{"compound": "tetragonal FeIr6Mn", "space_group": "P4/mmm", "method": "r²SCAN", "net magnetic moment per formula unit [μB]": 5.83}
{"compound": "AsPO4", "space_group": "P21", "method": "r²SCAN", "net magnetic moment [μB/formula unit]": 0.00}
{"compound": "RuO(NO3)2", "space_group": "C2/m", "method": "r²SCAN+rVV10", "magnetic moment [μB per formula unit]": 0.00}
{"compound": "orthorhombic Al4Co2NiRu", "space_group": "Pmm2", "method": "LDA", "magnetic moment [μB per formula unit]": 0.00}
{"compound": "triclinic NbNiO3", "space_group": "P-1", "method": "r²SCAN+U", "magnetic moment [μB/formula unit]": 0.00}
{"compound": "monoclinic MnO4Sn", "space_group": "P2/c", "method": "PBE+U", "remark": "the magnetic order is undecided", "magnetic moment [μB/formula unit]": 3.0}
{"compound": "FeNi4", "space_group": "I4/m", "method": "HSE12", "magnetic moment [μB/formula unit]": 6.36}
{"compound": "triclinic TaTe5Y2", "space_group": "P-1", "method": "r²SCAN+rVV10", "remark": "the magnetic order is undecided", "net moment [μB per formula unit]": 0.3}
{"compound": "tetragonal B5BaBe", "space_group": "P4mm", "method": "r²SCAN", "net magnetic moment [μB per formula unit]": 0.00}
{"compound": "hexagonal K6P4Re", "space_group": "P63mc", "method": "r²SCAN+rVV10", "magnetic moment [μB/formula unit]": 0.92}
{"compound": "triclinic Nb2NiO6", "space_group": "P-1", "method": "vdW-DF-C09", "total magnetic moment per formula unit [μB]": 2.00}
{"compound": "orthorhombic B4MnO7", "space_group": "Pmn21", "method": "PBE+U", "remark": "other calculations of this phase find no net moment", "total spin moment per formula unit [μB]": 5.00}
{"compound": "trigonal CaCoF6Zn", "space_group": "P-31c", "method": "r²SCAN+U", "total magnetic moment [μB per formula unit]": 3.00}
{"compound": "rhombohedral CoIrNiRh", "space_group": "R3m", "method": "HSE06", "remark": "other calculations of this phase find no net moment", "total magnetic moment per formula unit [μB]": 4.56}
{"compound": "rhombohedral LiO4V2", "space_group": "R-3m", "method": "r²SCAN+U", "net magnetic moment [μB/formula unit]": 3.00}
{"compound": "triclinic Fe3GaS6", "space_group": "P1", "method": "r²SCAN+rVV10", "net moment [μB/formula unit]": 0.00}
{"compound": "cubic Ba2H6Hg", "space_group": "Fm-3m", "method": "r²SCAN", "net magnetic moment [μB/formula unit]": 0.00}
{"compound": "rhombohedral HgO3Ti", "space_group": "R-3c", "method": "r²SCAN+rVV10", "magnetic moment per formula unit [μB]": 0.00}
{"compound": "orthorhombic B4Ta3", "space_group": "Immm", "method": "r²SCAN", "total spin moment [μB per formula unit]": 0.00}
{"compound": "tetragonal Br2Cl4K2Mn", "space_group": "I4/mmm", "method": "LDA", "remark": "another spin order may be lower", "magnetic moment per formula unit [μB]": 3.00}
{"compound": "tetragonal BiLaO8V2", "space_group": "I-4m2", "method": "HSE06", "total spin moment per formula unit [μB]": 0.00}
{"compound": "orthorhombic Au2MnSe4Zr", "space_group": "Fmm2", "method": "optPBE-vdW", "total magnetic moment [μB/formula unit]": 0.00}
{"compound": "monoclinic AlAsGa2Se3", "space_group": "Cm", "method": "r²SCAN+rVV10", "net moment [μB/formula unit]": 0.00}
{"compound": "rhombohedral LaNi14Y3", "space_group": "R3m", "method": "r²SCAN", "remark": "another spin order may be lower", "total magnetic moment per formula unit [μB]": 3.50}